First-principles data

r²SCAN predicts that Sr2IrCu3Ge4 (space group P-4m2) has a real part of the dielectric function at 633 nm of -9.6 and an imaginary permittivity ε″ at 633 nm of 10.
r2SCAN+rVV10 gives NaGaGeTe₃ (space group Cmcm) a real part of the dielectric function at 633 nm of 20 and an imaginary permittivity ε″ at 633 nm of 6.9.